DFT results

| Compound | Space group | Method | Result |
|---|---|---|---|
| Ni6Sn2P | No. 189 | DFT (r2SCAN) | nearest neighbours (Ni–P) 2.22 Å; nearest neighbours (Ni–Sn) 2.53 Å |
| NbVO5 | Pnma | DFT (r2SCAN) | nearest neighbours (V–O) 1.69 Å; nearest neighbours (Nb–O) 1.90 Å |
| Ag8In2Sn | No. 12 | DFT (r2SCAN) | nearest neighbours (Ag–In) 2.87 Å; nearest neighbours (Ag–Ag) 2.91 Å; nearest neighbours (Ag–Sn) 2.93 Å |
| ZnV2S4 | No. 46 | DFT (r2SCAN) | nearest neighbours (Zn–S) 2.28 Å; nearest neighbours (V–S) 2.35 Å |
| Gd5Po2O10Cl3 | C2/m | DFT (r2SCAN) | nearest neighbours (Po–O) 1.93 Å; nearest neighbours (Gd–O) 2.17 Å; nearest neighbours (Gd–Cl) 2.97 Å |
| EuMn7O12 | No. 204 | r2SCAN+U | nearest neighbours (Mn–O) 1.94 Å; nearest neighbours (Eu–O) 2.65 Å |
| GaSiS3 | No. 162 | r2SCAN+rVV10 | nearest neighbours (Si–S) 2.13 Å; nearest neighbours (Ga–S) 2.51 Å |
| Ti3Ni2Au | No. 164 | DFT (r2SCAN) | nearest neighbours (Ti–Ni) 2.48 Å; nearest neighbours (Ti–Au) 2.71 Å |
| Na2CeCdSe4 | P2/m | r2SCAN+rVV10 | nearest neighbours (Cd–Se) 2.83 Å; nearest neighbours (Ce–Se) 2.84 Å; nearest neighbours (Na–Se) 2.93 Å |
| Ca2ThH8 | No. 71 | DFT (r2SCAN) | nearest neighbours (H–H) 2.21 Å; nearest neighbours (Ca–H) 2.28 Å; nearest neighbours (Th–H) 2.30 Å |
| ScAu | No. 62 | DFT (r2SCAN) | nearest neighbours (Sc–Au) 2.82 Å |
| Sm2Be2GeO7 | No. 113 | DFT (r2SCAN) | nearest neighbours (Be–O) 1.56 Å; nearest neighbours (Ge–O) 1.75 Å; nearest neighbours (Sm–O) 2.32 Å |
| V4GeAsN2 | No. 187 | DFT (r2SCAN) | nearest neighbours (V–N) 2.03 Å; nearest neighbours (V–As) 2.56 Å; nearest neighbours (V–Ge) 2.67 Å |
| Sc2I3Br | C2/m | r2SCAN+rVV10 | nearest neighbours (Sc–Br) 2.78 Å; nearest neighbours (Sc–I) 2.89 Å |
| Tl3MnIn3Br8 | No. 166 | r2SCAN+U+rVV10 | nearest neighbours (Mn–Br) 2.73 Å; nearest neighbours (In–Br) 3.24 Å; nearest neighbours (Tl–Br) 3.27 Å |
| Sr2IrPt3Ge4 | No. 115 | DFT (r2SCAN) | nearest neighbours (Pt–Ge) 2.53 Å; nearest neighbours (Ir–Ge) 2.54 Å; nearest neighbours (Sr–Pt) 3.27 Å |
| Sc3RhO6 | No. 148 | DFT (r2SCAN) | nearest neighbours (Rh–O) 2.03 Å; nearest neighbours (Sc–O) 2.06 Å |
| LaCl2F | C2/c | DFT (r2SCAN) | nearest neighbours (La–F) 2.30 Å; nearest neighbours (La–Cl) 2.95 Å |
| C12H12N4 | No. 14 | r2SCAN+rVV10 | nearest neighbours (C–H) 1.09 Å; nearest neighbours (C–N) 1.32 Å; nearest neighbours (C–C) 1.38 Å |
| CsGeBrF2 | No. 11 | r2SCAN+rVV10 | nearest neighbours (Ge–F) 1.83 Å; nearest neighbours (Ge–Br) 2.59 Å; nearest neighbours (Cs–F) 3.02 Å |
| Y3GeO7 | No. 20 | DFT (r2SCAN) | nearest neighbours (Ge–O) 1.87 Å; nearest neighbours (Y–O) 2.18 Å |
| C22H28Ag2N4O10S2 | No. 2 | r2SCAN+rVV10 | nearest neighbours (O–H) 0.97 Å; nearest neighbours (C–H) 1.08 Å; nearest neighbours (C–N) 1.34 Å; nearest neighbours (C–C) 1.38 Å; nearest neighbours (O–S) 1.46 Å; nearest neighbours (Ag–N) 2.13 Å |
| RbK3Np2Te6 | C2/m | r2SCAN+rVV10 | nearest neighbours (Np–Te) 2.92 Å; nearest neighbours (K–Te) 3.35 Å; nearest neighbours (Rb–Te) 3.49 Å |
| Cu2AuZn2 | No. 12 | DFT (r2SCAN) | nearest neighbours (Cu–Zn) 2.59 Å; nearest neighbours (Au–Zn) 2.64 Å |
| YAc3P2N6 | No. 164 | DFT (r2SCAN) | nearest neighbours (P–N) 1.68 Å; nearest neighbours (Y–N) 2.30 Å; nearest neighbours (Ac–N) 2.70 Å |
| Sr2ScAg3Sb4 | P-4m2 | r2SCAN+rVV10 | nearest neighbours (Ag–Sb) 2.70 Å; nearest neighbours (Sc–Sb) 2.88 Å; nearest neighbours (Sr–Ag) 3.56 Å |
| Cu2AuAl | I-4m2 | DFT (r2SCAN) | nearest neighbours (Cu–Al) 2.67 Å; nearest neighbours (Cu–Au) 2.67 Å |
| BaRh2(P2O7)2 | No. 2 | DFT (r2SCAN) | nearest neighbours (P–O) 1.50 Å; nearest neighbours (Rh–O) 2.00 Å; nearest neighbours (Ba–O) 2.72 Å |
| K2PbCu(NO2)6 | No. 69 | r2SCAN+U | nearest neighbours (N–O) 1.24 Å; nearest neighbours (Cu–N) 2.04 Å; nearest neighbours (Pb–O) 2.75 Å; nearest neighbours (K–O) 3.06 Å |
| Nb4CP2 | No. 189 | DFT (r2SCAN) | nearest neighbours (Nb–C) 2.17 Å; nearest neighbours (Nb–P) 2.52 Å |
| LiAgRhF6 | No. 163 | DFT (r2SCAN) | nearest neighbours (Rh–F) 1.94 Å; nearest neighbours (Li–F) 2.02 Å; nearest neighbours (Ag–F) 2.31 Å |
| Ca2Pd3P3 | No. 71 | DFT (r2SCAN) | nearest neighbours (P–P) 2.20 Å; nearest neighbours (Pd–P) 2.35 Å; nearest neighbours (Ca–Pd) 3.05 Å; nearest neighbours (Ca–P) 3.07 Å |